Computed values

Compound  Space group  Functional  Theoretical energy gap [eV]
Bi<sub>6</sub>CoO<sub>8</sub>(SO<sub>4</sub>)<sub>2</sub>  C2  HSE  3.51